DFT results

1. SnIn2CuBa (I4mm): r²SCAN total e–ph coupling constant 0.39, share of the total EPC constant due to the three lowest-frequency phonon branches 31 %, Tc 0.15 K, Tc^aniso 0.16 K, critical temperature Tc estimated with McMillan's equation 0.18 K, Allen-Dynes superconducting critical temperature 0.18 K
2. 1T-Nb2CS2 (P-3m1): r²SCAN total e–ph coupling constant 0.88, share of the total EPC constant due to the three lowest-frequency phonon branches 69 %, Tc 8.6 K, Tc^aniso 8.6 K, critical temperature Tc estimated with McMillan's equation 9.4 K, Allen-Dynes superconducting critical temperature 10 K; vs experiment: Nb2CS2 (Tm2S2C type): superconducting temperature = 7.6 K
3. Sc10Ge3Si3 (P-62m): r²SCAN total e–ph coupling constant 0.24, share of the total EPC constant due to the three lowest-frequency phonon branches 15 %, Tc 0.00 K, Tc^aniso 0.00 K, Sommerfeld constant γ including the electron-phonon factor (1 + λ) 27 mJ/(K² mol of formula units), total DOS at the Fermi level (both spins) 0.57 per eV per atom
4. NiV3Hf2 (R-3m): r²SCAN total e–ph coupling constant 0.68, share of the total EPC constant due to the three lowest-frequency phonon branches 30 %, Tc 4.3 K, Tc^aniso 4.8 K, critical temperature Tc estimated with McMillan's equation 4.8 K, Allen-Dynes superconducting critical temperature 5.0 K